{"formula": "La3Ni2Ag4", "sg": "C2/m", "xc": "r²SCAN", "plasma energy ħω_p [eV]": 3.29, "square root of the mean-square Fermi velocity [×10⁵ m/s]": 3.82, "resistivity–mean free path product (ρλ) [×10⁻¹⁶ Ω m²]": 18.6, "minimum plasma energy ħω_p [eV]": 3.05, "largest intraband plasma frequency [eV]": 3.66, "ρ × λ (best axis) [×10⁻¹⁶ Ω m²]": 15.3}